Simulation summary

* CdP₂ in Pna2₁: r²SCAN average Cd Bader charge 0.64 e, average P Bader charge -0.32 e
* Nb₃Ir₅ in Cmmm: r²SCAN average Nb Bader charge 1.41 e, average Ir Bader charge -0.85 e
* C₁₈H₁₈N₆O₁₂ in P1̄: r²SCAN+rVV10 average C Bader charge 0.33 e, average H Bader charge 0.21 e, average O Bader charge -0.75 e, average N Bader charge -0.13 e
* Na₂InNpCl₆ in R3: r²SCAN+U average Na Bader charge 0.89 e, average In Bader charge 0.82 e, average Np Bader charge 2.11 e, average Cl Bader charge -0.78 e
* C12H21ClN2O in P-1: r²SCAN+rVV10 average C Bader charge 0.11 e, average H Bader charge 0.14 e, average O Bader charge -1.23 e, average N Bader charge -1.14 e, average Cl Bader charge -0.76 e
* Pd₉Pt₂Au in P4/mmm: r²SCAN average Pd Bader charge 0.07 e, average Pt Bader charge -0.21 e, average Au Bader charge -0.17 e